[r2SCAN meta-GGA] orthorhombic PdCuSn (Pnma, #62) (remark: the crystal is unstable): reaction exothermicity with solid sulfur = 1.09 eV per atom